tetragonal AcRhAsN (space group P4/nmm) by r2SCAN meta-GGA => energy above the convex hull 0.0 meV atom⁻¹, E_coh 5.18 eV per atom, D(EF) 0.39 per eV per atom, bare electronic specific heat coefficient γ 3.72 mJ/(mol K²), density 9.60 g/cc, DFT+SOC formation energy -1.016 eV per atom
orthorhombic Sr₂Au₃Sn₅ (space group Ibam) by r2SCAN meta-GGA => energy above the convex hull 19 meV atom⁻¹, E_coh 3.53 eV per atom, D(EF) 0.37 per eV per atom, bare electronic specific heat coefficient γ 8.7 mJ/(mol K²), density 8.59 g/cc, DFT+SOC formation energy -0.526 eV per atom
orthorhombic FeNi₂Au (space group Cmcm) by PET-OMat, harmonic, at constant volume, on a structure that the potential relaxed and DFT didn't => harmonic phonon heat capacity at 298 K calculated with a machine-learned potential 93.6 J/(mol K)
trigonal ordered W₀.₅Mo₀.₅S₂ (space group P3̄m1) by r2SCAN+rVV10 => heat capacity at 50 K and constant volume 8.4 J/(mol K), heat capacity at 100 K and constant volume 25.2 J/(mol K), heat capacity at 200 K and constant volume 51.6 J/(mol K), heat capacity at 298 K and constant volume 62.7 J/(mol K), heat capacity at 600 K and constant volume 71.4 J/(mol K), heat capacity at 1000 K and constant volume 73.5 J/(mol K)
α-CaAlF5 (space group C2/c) by r2SCAN meta-GGA => 50 K vibrational entropy 10.5 J/(mol K), 100 K vibrational entropy 37.1 J/(mol K), 200 K vibrational entropy 97.3 J/(mol K), 298 K vibrational entropy 147.7 J/(mol K), 600 K vibrational entropy 255.5 J/(mol K), 1000 K vibrational entropy 340.9 J/(mol K)
Fe6GeTe6S2 (space group C222) by r2SCAN+rVV10, harmonic => first phonon band gap edge ratio from r2SCAN (upper/lower, 1 when there is no gap) 1.04, phonon zero-point energy computed with the r2SCAN functional 30.0 meV atom⁻¹, vibrational entropy S_vib at 298 K (r2SCAN) 554 J/(mol K)
U2Ni3CuSi4 (space group P-4m2) by r2SCAN meta-GGA => energy above the convex hull 1 meV atom⁻¹, E_coh 5.38 eV per atom, D(EF) 0.59 per eV per atom, bare electronic specific heat coefficient γ 13.9 mJ/(mol K²), density 9.13 g/cc, DFT+SOC formation energy -0.639 eV per atom
hexagonal Dy₂O₃ by r2SCAN, harmonic => first phonon band gap edge ratio from r2SCAN (upper/lower, 1 when there is no gap) 1, phonon zero-point energy computed with the r2SCAN functional 56.2 meV atom⁻¹, vibrational entropy S_vib at 298 K (r2SCAN) 117.5 J/(mol K) [experiment: Dy2O3 (Ia-3): standard entropy = 149.89 J/(mol K) (298 K)]
monoclinic Ni₈Si₂B (space group C2/m) by r2SCAN meta-GGA => energy above the convex hull 65 meV atom⁻¹, E_coh 5.13 eV per atom, D(EF) 0.59 per eV per atom, bare electronic specific heat coefficient γ 15.2 mJ/(mol K²), density 7.91 g/cc
cubic Y₃AlO (space group Pm3̄m) by r2SCAN, harmonic, at constant volume => lattice specific heat at 298 K in the harmonic approximation (r2SCAN) 114.0 J/(mol K)
orthorhombic Li₃InSb₂ (space group Ibam) by r2SCAN meta-GGA => energy above the convex hull 55 meV atom⁻¹, E_coh 2.56 eV per atom, D(EF) 0.03 per eV per atom, bare electronic specific heat coefficient γ 0.36 mJ/(mol K²), density 4.33 g/cc, DFT+SOC formation energy -0.524 eV per atom
Cu3AsSe2S2 (space group Fmm2) by r2SCAN meta-GGA => 50 K vibrational entropy 36.0 J/(mol K), 100 K vibrational entropy 100.8 J/(mol K), 200 K vibrational entropy 206.4 J/(mol K), 298 K vibrational entropy 279.2 J/(mol K), 600 K vibrational entropy 413.6 J/(mol K), 1000 K vibrational entropy 514.4 J/(mol K)
trigonal CaIn₆Sn₂ (space group P3̄m1) by r2SCAN meta-GGA => E_coh 2.70 eV per atom, D(EF) 0.42 per eV per atom, bare electronic specific heat coefficient γ 8.82 mJ/(mol K²), density 6.67 g/cc, DFT+SOC formation energy -0.142 eV per atom
cubic MgMo₂O₄ (space group Fd3̄m), under 3 GPa by PBEsol+DMFT => Sommerfeld parameter γ 4.305 mJ/(mol K²)
Mn2GaN (space group P63/mmc) by r2SCAN meta-GGA => energy above the convex hull 35 meV atom⁻¹, E_coh 3.94 eV per atom, D(EF) 0.43 per eV per atom, bare electronic specific heat coefficient γ 4.00 mJ/(mol K²), density 6.71 g/cc
trigonal LaPt₂ZnGa₂ (space group P3̄m1) by r2SCAN meta-GGA => energy above the convex hull 63 meV atom⁻¹, E_coh 4.61 eV per atom, D(EF) 0.50 per eV per atom, bare electronic specific heat coefficient γ 7.02 mJ/(mol K²), density 10.69 g/cc, DFT+SOC formation energy -0.853 eV per atom